Computed values

Q: What does a learned potential, harmonic, on a structure that the potential relaxed and DFT didn't give for Li$_4$PdPt$_3$H$_4$ (space group P4/mmm) (element: H)?
A: The first phononic band gap edge ratio from a machine-learned interatomic potential (upper/lower, 1 when there is no gap) is 1.75, the E$_{ZP}$ (ML potential) is 94.0 meV/atom, the vibrational entropy at 298 K by a learned potential is 224 J/(mol K), the H phonon band center (MLIP) is 1011 cm-1 and the MLIP-predicted per-axis RMS thermal displacement of H atoms at 298 K is 0.147 Å.

Q: What does PET-MAD, harmonic (on a structure that the potential relaxed and DFT didn't) give for ZrCl (space group P$\bar{3}$m1)?
A: The first phononic band gap edge ratio from a machine-learned interatomic potential (upper/lower, 1 when there is no gap) is 1.08, the E$_{ZP}$ (ML potential) is 32.9 meV/atom, the vibrational entropy at 298 K by a learned potential is 64.0 J/(mol K) and the harmonic phonon heat capacity at 298 K calculated with a machine-learned potential is 46.6 J/(mol K).

Q: What does a learned potential, harmonic, on a structure that the potential relaxed and DFT didn't give for CNSeI (space group Pnma)?
A: The first phononic band gap edge ratio from a machine-learned interatomic potential (upper/lower, 1 when there is no gap) is 1.36, the E$_{ZP}$ (ML potential) is 65.2 meV/atom and the vibrational entropy at 298 K by a learned potential is 152.0 J/(mol K).

Q: What does a learned potential, harmonic, on a structure that the potential relaxed and DFT didn't give for Y3Ir (space group Pnma)?
A: The first phononic band gap edge ratio from a machine-learned interatomic potential (upper/lower, 1 when there is no gap) is 1, the E$_{ZP}$ (ML potential) is 21.8 meV/atom and the vibrational entropy at 298 K by a learned potential is 167.2 J/(mol K).

Q: What does a learned potential, harmonic, on a structure that the potential relaxed and DFT didn't give for ScICl (space group C2/m)?
A: The first phononic band gap edge ratio from a machine-learned interatomic potential (upper/lower, 1 when there is no gap) is 1.15, the E$_{ZP}$ (ML potential) is 28.5 meV/atom and the vibrational entropy at 298 K by a learned potential is 111.6 J/(mol K).

Q: What does a learned potential, harmonic, on a structure that the potential relaxed and DFT didn't give for tetragonal Zr$_2$Cu?
A: The first phononic band gap edge ratio from a machine-learned interatomic potential (upper/lower, 1 when there is no gap) is 1, the E$_{ZP}$ (ML potential) is 25.9 meV/atom and the vibrational entropy at 298 K by a learned potential is 111.9 J/(mol K).

Task: estimate the PET-MAD, harmonic, on a structure that the potential relaxed and DFT didn't result for AlHSe (space group P2$_1$/m).
Answer: first phononic band gap edge ratio from a machine-learned interatomic potential (upper/lower, 1 when there is no gap) 1.34, E$_{ZP}$ (ML potential) 96.5 meV/atom and vibrational entropy at 298 K by a learned potential 61.2 J/(mol K)

Task: estimate the a learned potential, harmonic, on a structure that the potential relaxed and DFT didn't result for CaGeP2S6 (space group P21).
Answer: first phononic band gap edge ratio from a machine-learned interatomic potential (upper/lower, 1 when there is no gap) 1.26, E$_{ZP}$ (ML potential) 47.7 meV/atom and vibrational entropy at 298 K by a learned potential 277 J/(mol K)

Task: estimate the a learned potential, harmonic, on a structure that the potential relaxed and DFT didn't result for Ca2PbMoO6 (space group R3).
Answer: first phononic band gap edge ratio from a machine-learned interatomic potential (upper/lower, 1 when there is no gap) 1.1, E$_{ZP}$ (ML potential) 60.7 meV/atom and vibrational entropy at 298 K by a learned potential 221 J/(mol K)

Task: estimate the PET-OMAD, harmonic (on a structure that the potential relaxed and DFT didn't) result for KAgTe (space group P6$_3$/mmc) (element: Ag).
Answer: first phononic band gap edge ratio from a machine-learned interatomic potential (upper/lower, 1 when there is no gap) 1, E$_{ZP}$ (ML potential) 16.8 meV/atom, vibrational entropy at 298 K by a learned potential 146.7 J/(mol K), harmonic phonon heat capacity at 298 K calculated with a machine-learned potential 73.5 J/(mol K), Ag phonon band center (MLIP) 84 cm-1 and MLIP-predicted per-axis RMS thermal displacement of Ag atoms at 298 K 0.153 Å

Q: What does a learned potential, harmonic, on a structure that the potential relaxed and DFT didn't give for Ca2MgWO6 (space group R3)?
A: The first phononic band gap edge ratio from a machine-learned interatomic potential (upper/lower, 1 when there is no gap) is 1.08, the E$_{ZP}$ (ML potential) is 66.1 meV/atom and the vibrational entropy at 298 K by a learned potential is 205 J/(mol K).

Task: estimate the a learned potential, harmonic, on a structure that the potential relaxed and DFT didn't result for AgFeOBr$_2$ (space group P2$_1$/c).
Answer: first phononic band gap edge ratio from a machine-learned interatomic potential (upper/lower, 1 when there is no gap) 1.02, E$_{ZP}$ (ML potential) 35.0 meV/atom and vibrational entropy at 298 K by a learned potential 196.0 J/(mol K)

Q: What does a learned potential, harmonic, on a structure that the potential relaxed and DFT didn't give for Ag$_2$TaVO$_6$ (space group P2$_1$)?
A: The first phononic band gap edge ratio from a machine-learned interatomic potential (upper/lower, 1 when there is no gap) is 1.03, the E$_{ZP}$ (ML potential) is 60.0 meV/atom and the vibrational entropy at 298 K by a learned potential is 243 J/(mol K).

Task: estimate the a learned potential, harmonic, on a structure that the potential relaxed and DFT didn't result for OsBeGe (space group I4mm) (element: Ge).
Answer: first phononic band gap edge ratio from a machine-learned interatomic potential (upper/lower, 1 when there is no gap) 1.32, E$_{ZP}$ (ML potential) 50.3 meV/atom, vibrational entropy at 298 K by a learned potential 70.5 J/(mol K), Ge phonon band center (MLIP) 215 cm-1 and MLIP-predicted per-axis RMS thermal displacement of Ge atoms at 298 K 0.056 Å

Q: What does a learned potential, harmonic, on a structure that the potential relaxed and DFT didn't give for Nb$_3$Co$_3$Sb$_4$ (space group I$\bar{4}$3d) (element: Sb)?
A: The first phononic band gap edge ratio from a machine-learned interatomic potential (upper/lower, 1 when there is no gap) is 1.19, the E$_{ZP}$ (ML potential) is 31.2 meV/atom, the vibrational entropy at 298 K by a learned potential is 338 J/(mol K), the Sb phonon band center (MLIP) is 150 cm-1 and the MLIP-predicted per-axis RMS thermal displacement of Sb atoms at 298 K is 0.074 Å.

Task: estimate the PET-OMat, harmonic (on a structure that the potential relaxed and DFT didn't) result for NaFe$_4$S$_4$ (space group P1) (element: Fe).
Answer: first phononic band gap edge ratio from a machine-learned interatomic potential (upper/lower, 1 when there is no gap) 1.23, E$_{ZP}$ (ML potential) 48.1 meV/atom, vibrational entropy at 298 K by a learned potential 230.4 J/(mol K), harmonic phonon heat capacity at 298 K calculated with a machine-learned potential 193.5 J/(mol K) and Fe phonon band center (MLIP) 253 cm-1